DFT results

Task: estimate the r2SCAN+U+rVV10 result for the (1-10) face of CoC$_8$O$_4$F$_4$·4H$_2$O (P-1) (H-terminated, with OH, a half layer of O, H and F beneath).
Answer: surface energy γ 0.25 J/m²

Task: estimate the r2SCAN+rVV10 result for stannite ZnAg2GeS4(001) (remark: may be polar).
Answer: surface energy γ 1.34 J/m²

Q: What does r2SCAN give for the (001) face of Hf$_2$TiC$_2$ (C2/m) (film thickness 5.9 Å)?
A: The surface energy γ is 2.19 J/m².

Task: estimate the r2SCAN+rVV10 result for the (10-11) face of Cu$_4$HfTe$_4$ (R3m).
Answer: surface energy γ 0.52 J/m²